Calculated properties

With r2SCAN with HSE06 band edges, we obtain for F on the O site in Tm3B5O12 (Pmna, #53) (Wyckoff position 4h (0, 0.24, 0.93)) a zero phonon line (hole capture at charge -1) of 5.47 eV, a relaxation energy (hole capture at charge -1) of 1.66 eV, a mean phonon energy (hole capture at charge -1) of 92 meV, a lower bound on the Huang Rhys factor (hole capture at charge -1) of 18.1, a classical barrier to nonradiative capture (hole capture at charge -1) of 2.19 eV and an emission peak if radiative (hole capture at charge -1) of 3.81 eV.